Calculated properties

When orthorhombic Zr4Cu3Au (Pmm2) is calculated with r2SCAN meta-GGA, the total spin magnetization with SOC is 0.28 μB per formula unit.